Computed values

| Crystal | Symmetry | Functional | Energy above hull [meV/atom] | Cohesive energy [eV/atom] | States at Fermi level [per eV per atom] | Unenhanced Sommerfeld coefficient [mJ/(mol K²)] | Density [g/cm³] | Formation energy with spin-orbit coupling [eV/atom] |
|---|---|---|---|---|---|---|---|---|
| monoclinic RhPd₂Sn₄ intermetallic | C2/m | r2SCAN meta-GGA | 67 | 4.21 | 0.33 | 5.53 | 9.08 | -0.390 |